Computed values

HfVPd10 (C2/m) by PBEsol+DMFT → electronic specific heat coefficient C$_{el}$/T 38.66 mJ/(mol K²)
Hf$_{2}$V$_{2}$C$_{3}$N (#47) by PBEsol+DMFT → electronic specific heat coefficient C$_{el}$/T 8.760 mJ/(mol K²)
Mn4GaC2As (P-6m2) by PBEsol+DMFT → electronic specific heat coefficient C$_{el}$/T 103.84 mJ/(mol K²)
Ni$_{5}$Co$_{2}$SiGe$_{3}$ (#156), strained +1.8% in shear between [1$\bar{1}$00] and [11$\bar{2}$0] by PBEsol+DMFT → electronic specific heat coefficient C$_{el}$/T 18.14 mJ/(mol K²)
Nb2WMo6 (C2/m), (100) surface, 12.1 Å film by PBEsol+DMFT → electronic specific heat coefficient C$_{el}$/T 14.418 mJ/(mol K²)
RhCo$_{7}$ (#187) by PBEsol+DMFT → electronic specific heat coefficient C$_{el}$/T 106.08 mJ/(mol K²)
Ti$_{4}$RuAlN$_{2}$ (#187) by PBEsol+DMFT → electronic specific heat coefficient C$_{el}$/T 13.752 mJ/(mol K²)
CoPtNi4 (P2/m) by PBEsol+DMFT → electronic specific heat coefficient C$_{el}$/T 117.96 mJ/(mol K²)
PrNiGe$_{2}$ (#63) by PBEsol+DMFT → electronic specific heat coefficient C$_{el}$/T 4.512 mJ/(mol K²)
Y2Rh3Si (P63/mmc), (10-10) surface, 4.7 Å film by PBEsol+DMFT → electronic specific heat coefficient C$_{el}$/T 15.516 mJ/(mol K²)
Ta$_{2}$Mo (#63) by PBEsol+DMFT → electronic specific heat coefficient C$_{el}$/T 5.979 mJ/(mol K²)
MoCo$_{2}$ (#227) by PBEsol+DMFT → electronic specific heat coefficient C$_{el}$/T 26.607 mJ/(mol K²)
MnGa$_{2}$Al$_{6}$ (#190) by PBEsol+DMFT → electronic specific heat coefficient C$_{el}$/T 7.335 mJ/(mol K²)
molybdenum hemicarbide (Mo$_{2}$C) (#58) by PBEsol+DMFT → electronic specific heat coefficient C$_{el}$/T 4.710 mJ/(mol K²); vs experiment: MoC0.5 (α-Mo2C, orthorhombic, Pbcn): Sommerfeld coefficient 3.41 mJ/(mol K²) (carbon ordered, low-temperature heat capacity)
Mo$_{3}$Hg (#223) by PBEsol+DMFT → electronic specific heat coefficient C$_{el}$/T 7.184 mJ/(mol K²)
NaRuFeP2 (C2) by PBEsol+DMFT → electronic specific heat coefficient C$_{el}$/T 9.390 mJ/(mol K²)
CoIrSb2O8 (P-1), -0.75% biaxial strain in the (010) plane by PBEsol+DMFT → electronic specific heat coefficient C$_{el}$/T 15.95 mJ/(mol K²)
Ni6Cu3Sn2Sb (P-3m1) by PBEsol+DMFT → electronic specific heat coefficient C$_{el}$/T 17.02 mJ/(mol K²)
Pt$_{2}$NiAl$_{3}$ (#123) by PBEsol+DMFT → electronic specific heat coefficient C$_{el}$/T 4.968 mJ/(mol K²)
Mo3VS8 (P-6m2), +0.75% biaxial strain in the (0001) plane by PBEsol+DMFT → electronic specific heat coefficient C$_{el}$/T 12.53 mJ/(mol K²)
MoCo$_{2}$Al (#225), (110) surface, film 4.1 angstroms in thickness by PBEsol+DMFT → electronic specific heat coefficient C$_{el}$/T 21.444 mJ/(mol K²)
V$_{2}$Ni$_{3}$ (#63), (100) surface, film 6.3 angstroms in thickness by PBEsol+DMFT → electronic specific heat coefficient C$_{el}$/T 63.20 mJ/(mol K²)
manganese dihydride (MnH2) (No. 139) by PBEsol+DMFT (remark: not the ground state) → electronic specific heat coefficient C$_{el}$/T 32.55 mJ/(mol K²)
Co3Zn (R-3m), (10-10) surface, 4.3 Å film by PBEsol+DMFT → electronic specific heat coefficient C$_{el}$/T 96.76 mJ/(mol K²)